DFT results

| Crystal | Space group | Case | Functional | Remark | Result |
|---|---|---|---|---|---|
| Rb3KCdCl6 | R-3c | - | r²SCAN+rVV10 | - | volume 30.1 Å³/atom |
| Ba2ZnF6 | P-3m1 | - | DFT (r2SCAN) | - | static permittivity 13.2 |
| KPuO2 | P6_3/mmc | - | r²SCAN shifted to the HSE06 gap | - | refractive index at 589 nm (across c) 3.07; refractive index at 589 nm (along c) 2.12 |
| CdSnZn2Te4 | Ama2 | - | DFT (r2SCAN) | - | mean electron mass 0.31 m_e |
| LaRhS3 | Pnma | (101) surface, ending in S over La | DFT (r2SCAN) | - | surface energy 0.94 J/m2 |
| LaSe2 | P21/c | As on Se's site, site 4e at 0.5 0.68 0.38 | hybrid DFT (HSE06) | - | transition level above valence band (0/-1) 0.00 eV; transition level below conduction band (0/-1) 0.68 eV |
| ordered Mg0.75Hg0.25O | Cmmm | - | PBEsol+D3 | doubtful | hole mass (harmonic mean over directions) 0.899 m_e |
| RaV(PO4)2 | C2/m | - | r²SCAN+U | - | nearest neighbours (P–O) 1.52 Å; nearest neighbours (V–O) 1.84 Å; nearest neighbours (Ra–O) 2.86 Å |